Nb5In (P4/mmm) by r2SCAN => Nb 4d contribution to N(EF) in states per eV per Nb atom 0.71, In 5s contribution to N(EF) in states per eV per In atom 0.042, In 5p contribution to N(EF) in states per eV per In atom 0.31
LaY₂Te₄ (No. 63) by r2SCAN+rVV10 => mean atomic volume 33.2 Å³ per atom